{"formula": "CsCuH2S2", "sg": "P21/c, No. 14", "xc": "r2SCAN+rVV10", "mean atomic volume [A^3/atom]": 23.6}